{"compound": "BeSeO3·H2O", "space_group": "P212121", "system": "O vacancy defect, at (0.23, 0.42, 0.14) on Wyckoff site 4a, growth optimized to form this defect", "method": "r²SCAN with HSE06 band edges", "remark": "further charges may be stable", "formation energy with Fermi level in mid gap [eV]": 2.89}
{"compound": "As2K4Zn", "space_group": "R-3m", "system": "native As interstitial, in the growth regime where the defect forms most readily", "method": "r²SCAN+rVV10 with HSE06 band edges", "remark": "further charges may be stable", "formation energy with Fermi level in mid gap [eV]": 0.95}
{"compound": "Nb2O2(SO4)3", "space_group": "Pna21", "system": "N on O's site, site 4a at 0.21 0.47 0.04, in the growth that favours it most", "method": "r²SCAN with HSE06 band edges", "remark": "further charges may be stable", "formation energy with Fermi level in mid gap [eV]": 3.76}
{"compound": "GeO8Y4", "space_group": "Pnma", "system": "native Ge interstitial, in the growth regime where the defect forms most readily", "method": "r²SCAN with HSE06 band edges", "remark": "further charges may be stable", "formation energy with Fermi level in mid gap [eV]": 3.35}
{"compound": "CaCuN", "space_group": "P42/mmc", "system": "interstitial N, in the growth that favours it most", "method": "r²SCAN with HSE06 band edges", "remark": "further charges may be stable", "formation energy with Fermi level in mid gap [eV]": 3.44}
{"compound": "SrCuSb", "space_group": "P63/mmc", "system": "interstitial H, in the growth that favours it most", "method": "r²SCAN+rVV10 with HSE06 band edges", "formation energy with Fermi level in mid gap [eV]": 0.36}
{"compound": "PtRuSn2Ta2", "space_group": "I-42d", "system": "Ru vacancy defect, in the growth regime where the defect forms most readily", "method": "r²SCAN with HSE06 band edges", "remark": "further charges may be stable", "formation energy with Fermi level in mid gap [eV]": 2.82}
{"compound": "As2O8Zn3", "space_group": "P21/c", "system": "antisite Zn on the As sublattice, in the growth regime where the defect forms most readily", "method": "r²SCAN with HSE06 band edges", "formation energy with Fermi level in mid gap [eV]": 5.64}
{"compound": "ilmenite-type ZnGeO3", "space_group": "R-3", "system": "Er on Zn's site, in the growth that favours it most", "method": "r²SCAN with HSE06 band edges", "formation energy with Fermi level in mid gap [eV]": 0.04}
{"compound": "Ge2O6Ti", "space_group": "C2/c", "system": "native Ti interstitial, in the growth regime where the defect forms most readily", "method": "r²SCAN with HSE06 band edges", "remark": "further charges may be stable", "formation energy with Fermi level in mid gap [eV]": -0.28}
{"compound": "Ba3P2Se8", "space_group": "P21/c", "system": "Se-site Br, Wyck. 4e, frac. coords 0.12 0.55 0.15, defect's lowest-energy growth limit", "method": "r²SCAN+rVV10 with HSE06 band edges", "formation energy with Fermi level in mid gap [eV]": 1.47}
{"compound": "AlO6ScTe", "space_group": "P-31c", "system": "antisite Al on the Sc sublattice, in the growth regime where the defect forms most readily", "method": "r²SCAN with HSE06 band edges", "remark": "further charges may be stable", "formation energy with Fermi level in mid gap [eV]": 1.43}
{"compound": "Ge4Se9", "space_group": "Pca21", "system": "P on Se's site, site 4a at 0.18 0.54 0.81, in the growth that favours it most", "method": "r²SCAN+rVV10 with HSE06 band edges", "formation energy with Fermi level in mid gap [eV]": 1.30}
{"compound": "ordered Cd0.8Zn0.2S", "space_group": "R3m", "system": "Zn-site Al, in the growth regime where the defect forms most readily", "method": "r²SCAN with HSE06 band edges", "formation energy with Fermi level in mid gap [eV]": -0.57}
{"compound": "CuIn2PS2", "space_group": "I-4m2", "system": "P vacancy, in the growth that favours it most", "method": "r²SCAN with HSE06 band edges", "formation energy with Fermi level in mid gap [eV]": 1.46}
{"compound": "AlGa2N3", "space_group": "Imm2", "system": "antisite N on the Ga sublattice, in the growth regime where the defect forms most readily", "method": "r²SCAN with HSE06 band edges", "formation energy with Fermi level in mid gap [eV]": 8.83}
{"compound": "BaSi4O9", "space_group": "P-6c2", "system": "K on Ba's site, in the growth that favours it most", "method": "r²SCAN with HSE06 band edges", "remark": "further charges may be stable", "formation energy with Fermi level in mid gap [eV]": -0.29}
{"compound": "Mg3Si6P8", "space_group": "P4332", "system": "S on P's site, site 24e at 0.11 0.14 0.38, in the growth that favours it most", "method": "r²SCAN with HSE06 band edges", "formation energy with Fermi level in mid gap [eV]": 1.03}
{"compound": "La2S5Sn", "space_group": "Pbam", "system": "S-site F, 2d (0, 0.5, 0.5), growth limit minimizing the defect's ΔHf", "method": "r²SCAN with HSE06 band edges", "formation energy with Fermi level in mid gap [eV]": 0.17}
{"compound": "ordered GeTe0.5Se0.5", "space_group": "R3m", "system": "interstitial H atom, in the growth regime where the defect forms most readily", "method": "r²SCAN+rVV10 with HSE06 band edges", "formation energy with Fermi level in mid gap [eV]": 0.68}
{"compound": "corundum (Al2O3)", "system": "interstitial Li atom, in the growth regime where the defect forms most readily", "method": "r²SCAN with HSE06 band edges", "formation energy with Fermi level in mid gap [eV]": 1.24}
{"compound": "CaO4Zn3", "space_group": "Cm", "system": "Ca-site Li, in the growth regime where the defect forms most readily", "method": "r²SCAN with HSE06 band edges", "formation energy with Fermi level in mid gap [eV]": 0.05}
{"compound": "lithium niobite (LiNbO2)", "system": "O-site F, in the growth regime where the defect forms most readily", "method": "r²SCAN with HSE06 band edges", "remark": "further charges may be stable", "formation energy with Fermi level in mid gap [eV]": 2.19}
{"compound": "Cu4S16Zr7", "space_group": "R3m", "system": "Zr-site Nb, Wyckoff site 9b, x = 0.16, y = 0.84, z = 0.39, growth conditions minimizing the defect formation energy", "method": "r²SCAN with HSE06 band edges", "formation energy with Fermi level in mid gap [eV]": 0.43}
{"compound": "Ba3S5Ti", "space_group": "I4/mcm", "system": "Ba-site K, Wyckoff position 8h (0.16, 0.66, 0), at the chemical potential limit most favourable to the defect", "method": "r²SCAN+rVV10 with HSE06 band edges", "formation energy with Fermi level in mid gap [eV]": -0.19}
{"compound": "cristobalite-type BO4P", "space_group": "I-4", "system": "O-site C, in the growth regime where the defect forms most readily", "method": "r²SCAN with HSE06 band edges", "formation energy with Fermi level in mid gap [eV]": 4.23}
{"compound": "CoS3Sb", "space_group": "Pnma", "system": "antisite Co on the Sb sublattice, in the growth regime where the defect forms most readily", "method": "r²SCAN with HSE06 band edges", "formation energy with Fermi level in mid gap [eV]": 1.13}
{"compound": "2H-MoS2", "space_group": "P63/mmc", "system": "interstitial N, in the growth that favours it most", "method": "r²SCAN+rVV10 with HSE06 band edges", "formation energy with Fermi level in mid gap [eV]": 3.43}
{"compound": "Bi2O6Sr", "space_group": "P-31m", "system": "native Bi interstitial, in equilibrium with the competing phases the host would decompose into", "method": "r²SCAN with HSE06 band edges", "remark": "further charges may be stable", "formation energy with Fermi level in mid gap [eV]": 0.52}
{"compound": "O2Si", "space_group": "C2221", "system": "Si-site Al, in the growth regime where the defect forms most readily", "method": "r²SCAN with HSE06 band edges", "remark": "further charges may be stable", "formation energy with Fermi level in mid gap [eV]": 0.59}
{"compound": "Zn2Te3O8", "space_group": "C2/c", "system": "interstitial Te, in the growth that favours it most", "method": "r²SCAN with HSE06 band edges", "remark": "further charges may be stable", "formation energy with Fermi level in mid gap [eV]": 3.42}
{"compound": "gamma-Ge3N4", "space_group": "Fd-3m", "system": "native Ge interstitial, in equilibrium with the competing phases the host would decompose into", "method": "r²SCAN with HSE06 band edges", "remark": "further charges may be stable", "formation energy with Fermi level in mid gap [eV]": 7.08}